DFT results

Within MS2, GaInP₂ (space group P3m1, No. 156) is found to have a unit cell volume of 185.1 Å³ and a number of formula units Z of 2. Within r2SCAN+U, CoMnFe₄O₈ (space group F4̄3m, No. 216) is found to have a unit cell volume of 612.6 Å³ and a number of formula units Z of 4. Within SevenNet-l3i5 (machine-learned potential), iron mononitride (space group I4/mmm, No. 139) is found to have a cell volume V (4 atoms) of 34.09 Å³. Ni₂PtFe₃ (space group C2/m, No. 12) was studied in PET-OMat-S (machine-learned potential), where its unit cell volume equals 146.4 Å³ and its number of atoms in the cell equals 12. Within r2SCAN+rVV10, Cd₁₆S₁₅ (space group I4̄3m, No. 217) is found to have a unit cell volume of 1517 Å³ and a number of atoms in the cell of 62. Within r2SCAN meta-GGA, ordered Mg₀.₅Cd₀.₅Ag₃ (space group Fm3̄m, No. 225) is found to have a volume of the unit cell of 566.7 Å³, a number of atoms in the cell of 32 and a volume per atom of 17.71 Å³. In₅GaBi₆ (space group P4̄m2, No. 115) was studied in PET-OMAD-S (machine-learned potential), where its volume of the conventional unit cell equals 341.2 Å³ and its number of formula units Z equals 1. Within r2SCAN meta-GGA, LaOs₂Ga₂B (space group P4/mmm, No. 123) is found to have a unit cell volume of 99.54 Å³ and a number of atoms in the cell of 6. DyPd₂Pb (space group Fm3̄m, No. 225) was studied in MACE-MPA-0 (machine-learned potential), where its unit cell volume equals 329.5 Å³ and its number of formula units Z equals 4. BaSrSF₂ (space group P3m1, No. 156) was studied in r2SCAN meta-GGA, where its volume of the unit cell equals 114.1 Å³ and its number of atoms in the cell equals 5. Within optB88-vdW, CaZn₂O₃ (space group Immm, No. 71) is found to have a unit cell volume of 141.7 Å³ and a number of atoms in the cell of 12. Within r2SCAN meta-GGA, SrPtGa₃ (space group Cmcm, No. 63) is found to have a unit cell volume (20 atoms) of 402.1 Å³. Within PET-MAD-S 1.6+D3(BJ) (machine-learned potential), magnesium selenide (space group R3̄m, No. 166) is found to have a unit cell volume (hexagonal axes) of 341.5 Å³ and a number of formula units Z of 6. Within r2SCAN meta-GGA, Mo₆Ag (space group Fmmm, No. 69) is found to have a unit cell volume of 443.6 Å³, a number of formula units Z of 4 and a volume per atom of 15.84 Å³. Within DFT (PBEsol), In₃Ga₃Sb₂P₄ (space group Cm, No. 8) is found to have a unit-cell volume of 604.7 Å³, a number of atoms in the cell of 24 and a volume per atom of 25.19 Å³. Within SG4, LaOH (space group F4̄3m, No. 216) is found to have a cell volume V of 176.7 Å³ and a number of atoms in the cell of 12. HgZn₃S₄ (space group Cm, No. 8) was studied in r2SCAN meta-GGA, where its unit cell volume equals 336.9 Å³ and its number of formula units Z equals 2. Rb₂NaBi (space group P6₃/mmc, No. 194) was studied in r2SCAN+rVV10, where its unit cell volume (8 atoms) equals 339.8 Å³ and its volume per atom equals 42.48 Å³. Fr₃OBr (space group P6₃/mmc, No. 194) was studied in DFT (PBEsol), where its conventional cell volume (Z = 2) equals 386.5 Å³ and its volume per atom equals 38.65 Å³. B₅AlN₄P₂ (space group R3, No. 146) was studied in r2SCAN meta-GGA, where its volume of the unit cell (hexagonal axes) equals 322.3 Å³ and its number of atoms in the cell equals 36. Within vdW-DF, Rb₂PoI₆ (space group I4/m, No. 87) is found to have a volume of the unit cell of 897.5 Å³, a number of formula units Z of 2 and a volume per atom of 49.86 Å³. Within r2SCAN meta-GGA, CaAg₂Zn (space group Cmcm, No. 63) is found to have a cell volume (Z = 4) of 343.4 Å³. zinc-blende aluminum monophosphide (space group F4̄3m, No. 216) was studied in PBEsol+D3(BJ), where its unit-cell volume equals 159.9 Å³, its number of formula units Z equals 4 and its volume per atom equals 19.99 Å³. In₂SnS (space group R3̄m, No. 166) was studied in r2SCAN+SOC, where its unit cell volume (hexagonal axes, Z = 3) equals 303.1 Å³. Within r2SCAN meta-GGA, Cu₂AlGaO₄ (space group P3̄m1, No. 164) is found to have a cell volume V of 84.21 Å³ and a number of atoms in the cell of 8. Within r2SCAN meta-GGA, Y₃PdSn₃ (space group C2/m, No. 12) is found to have a unit-cell volume (Z = 4) of 708.4 Å³. Within r2SCAN meta-GGA, TaWCu₂ (space group Fm3̄m, No. 225) is found to have a cell volume of 227.8 Å³ and a number of formula units Z of 4. Ni3PdPt (space group C2/m) was studied in r2SCAN meta-GGA, where its cell volume equals 255.4 Å³ and its number of atoms in the cell equals 20. O3-NaCoO2 (space group R-3m) was studied in PET-OMat-S (machine-learned potential), where its volume of the conventional unit cell (hexagonal axes, 12 atoms) equals 115.4 Å³. Cs2HgPbSe4 (space group I-4) was studied in SOGGA11, where its volume of the unit cell equals 748.2 Å³ and its number of atoms in the cell equals 16. Within PET-OMat-S (machine-learned potential), Rb₂SbSnH (space group P2₁/m, No. 11) is found to have a unit cell volume of 364.3 Å³ and a number of formula units Z of 2. Within r2SCAN+rVV10, Ba₂ZnCuP₂ (space group P6̄m2, No. 187) is found to have a cell volume V of 141.8 Å³ and a number of atoms in the cell of 6.